First-principles data

HSE06 run on TlAsO2 (#9) finished: computed minimum direct energy gap = 3.51 eV
HSE06 run on HgVBr2 (P2/c) finished: computed minimum direct energy gap = 2.96 eV, computed band gap including spin-orbit coupling = 2.51 eV
r2SCAN run on Sr2NpHfO6 (#12) finished: computed minimum direct energy gap = 1.78 eV
HSE06 run on MnZr4(PO4)6 (#148) finished: computed minimum direct energy gap = 5.81 eV
r²SCAN+rVV10 run on SrLaCuTeSe2 (#63) finished: computed minimum direct energy gap = 1.35 eV, computed band gap including spin-orbit coupling = 1.24 eV
HSE06 run on La2ZnS4 (Pnma) finished: computed minimum direct energy gap = 3.58 eV, computed band gap including spin-orbit coupling = 3.56 eV
r²SCAN+rVV10 run on La7TcBr12 (#148) finished: computed minimum direct energy gap = 0.23 eV
HSE06 run on Mn3O2Se (#15) finished: computed minimum direct energy gap = 2.09 eV
HSE06 run on BaBe(PO4)F (#9) finished: computed minimum direct energy gap = 8.34 eV
r²SCAN0 run on W2Si3O12 (R-3c) finished: computed minimum direct energy gap = 5.69 eV, ρ = 4.46 g/cm³, formation energy ΔEcp relative to the most competing phases = 62 meV/atom
HSE06 run on BiGaSe3 (#40) finished: computed minimum direct energy gap = 2.01 eV, computed band gap including spin-orbit coupling = 1.48 eV
HSE06 run on andalusite-type Al2GeO5 finished: computed minimum direct energy gap = 5.70 eV, computed band gap including spin-orbit coupling = 5.70 eV